According to GGA-PBEsol, hexagonal CuHfP in P-6m2 has a theoretical density of 10.44 g/cm³, an average nearest-neighbor distance ⟨d_NN⟩ of 2.388 Å, a cell length a of 3.779 Å, a unit-cell parameter c of 3.511 Å and a mean distance between the copper site and the 3 closest atoms of 2.182 Å.
At the r²SCAN level, monoclinic Ru2ThBa3O9 in C2/c shows a theoretical density of 7.22 g/cm³, a decomposition energy (negative if stable) of 32 meV per atom and a cohesive energy of 5.92 eV atom⁻¹.
At the r²SCAN level, tetragonal Zn2Be2Ni4Si in I4mm shows a theoretical density of 7.29 g/cm³, a decomposition energy (negative if stable) of 85 meV per atom, a cohesive energy of 4.08 eV atom⁻¹ and a density of states at the Fermi energy of 0.41 per eV per atom.
At the r²SCAN level, orthorhombic AuAg4Pd3 in Immm shows a theoretical density of 12 g/cm³.
At the r2SCAN+rVV10 level, monoclinic Sn2TiAs4 in P2_1/m shows a theoretical density of 6.61 g/cm³, a decomposition energy (negative if stable) of 102 meV per atom, a cohesive energy of 3.71 eV atom⁻¹ and a density of states at the Fermi energy of 0.33 per eV per atom.
At the r²SCAN level, orthorhombic AlTi2HfN in Cmcm shows a theoretical density of 7.10 g/cm³, a decomposition energy (negative if stable) of -1 meV per atom, a cohesive energy of 5.90 eV atom⁻¹ and a density of states at the Fermi energy of 0.45 per eV per atom.
At the r2SCAN+rVV10 level, amorphous 23.6Nb2O5·42.5TiO2·20.5Ta2O5·13.4La2O3 (remark: a learned potential made the glass) shows a density (d) of 5.632 g/cm³, an elastic modulus of 90.715 GPa, an average cation CN of 6.033, a bond length (mean) of 2.082 Å and a ΔE_form of -3.187 eV atom⁻¹.
According to r²SCAN, orthorhombic Cu3Er2CsSe5 in Cmcm has a theoretical density of 6.80 g/cm³.
At the r²SCAN level, rhombohedral Ga2Au3Cu3 in R32 shows a theoretical density of 12.8 g/cm³.
At the r2SCAN+U level, Cu2FeAlO5 in P-1 shows a theoretical density of 5.29 g/cm³.
According to r²SCAN, tetragonal Pt9HfHo2 in P4/mmm has a theoretical density of 18.82 g/cm³, a decomposition energy (negative if stable) of 1 meV per atom and a density of states at the Fermi energy of 0.51 per eV per atom.
According to r²SCAN, monoclinic Ca5Sr in Cm has a theoretical density of 1.75 g/cm³.